First-principles data

crystal, symmetry, functional, "ħω_p (intraband, unscreened) [eV]", minimum unscreened ħω_p over polarizations [eV], lowest plasmon excitation energy [eV], plasmonic FOM (−Re ε/Im ε) at 633 nm, solar absorptance of an opaque sample [%], visible light transmittance of a 10 nm film [%]
Ag4Ga2In, "Cmmm, No. 65", r²SCAN, 7.22, 6.95, 11.18, 0.84, 23, 21